compound & space group & functional & result \\
\hline
SrPdAl3 & Pnma & DFT-r2SCAN & E_above_hull 45 meV/atom; atomization energy per atom 3.88 eV atom⁻¹; electronic density of states at the Fermi level N(E_F) 0.34 per eV per atom; bare electronic specific heat coefficient γ 4.00 mJ/(mol K²); crystal density 4.45 g/cm^3 \\
CaPtGe2 & Immm & DFT-r2SCAN & E_above_hull 0.0 meV/atom; atomization energy per atom 4.67 eV atom⁻¹; electronic density of states at the Fermi level N(E_F) 0.29 per eV per atom; bare electronic specific heat coefficient γ 2.76 mJ/(mol K²); crystal density 8.02 g/cm^3; SOC-corrected formation energy -0.780 eV atom⁻¹ \\
Pd4PtBi2 & C2/m & DFT-r2SCAN & E_above_hull 22 meV/atom; atomization energy per atom 4.02 eV atom⁻¹; electronic density of states at the Fermi level N(E_F) 0.39 per eV per atom; bare electronic specific heat coefficient γ 6.51 mJ/(mol K²); crystal density 13.57 g/cm^3; SOC-corrected formation energy -0.143 eV atom⁻¹ \\
Sc6Ge2AsSe3 & C2/m & DFT-r2SCAN & E_above_hull 0.0 meV/atom; atomization energy per atom 5.08 eV atom⁻¹; electronic density of states at the Fermi level N(E_F) 0.20 per eV per atom; bare electronic specific heat coefficient γ 5.6 mJ/(mol K²); crystal density 4.84 g/cm^3 \\
Ti5GaSb2 & I4/mcm & DFT-r2SCAN & E_above_hull 0.0 meV/atom; atomization energy per atom 4.54 eV atom⁻¹; electronic density of states at the Fermi level N(E_F) 0.65 per eV per atom; bare electronic specific heat coefficient γ 12.32 mJ/(mol K²); crystal density 6.51 g/cm^3; SOC-corrected formation energy -0.616 eV atom⁻¹ \\
Ti3FeNi12 & P4/mmm & DFT-r2SCAN & E_above_hull 19 meV/atom; atomization energy per atom 5.02 eV atom⁻¹; electronic density of states at the Fermi level N(E_F) 0.27 per eV per atom; bare electronic specific heat coefficient γ 10.1 mJ/(mol K²); crystal density 8.33 g/cm^3 \\
Ca2SnBi & P4/mmm & r2SCAN+rVV10 & E_above_hull 100 meV/atom; atomization energy per atom 3.38 eV atom⁻¹; electronic density of states at the Fermi level N(E_F) 0.37 per eV per atom; bare electronic specific heat coefficient γ 3.52 mJ/(mol K²); crystal density 5.86 g/cm^3; SOC-corrected formation energy -0.763 eV atom⁻¹ \\
ZnRu2O6 & P321 & DFT-r2SCAN & E_above_hull 45 meV/atom; atomization energy per atom 4.61 eV atom⁻¹; electronic density of states at the Fermi level N(E_F) 0.10 per eV per atom; bare electronic specific heat coefficient γ 2.16 mJ/(mol K²); crystal density 6.58 g/cm^3 \\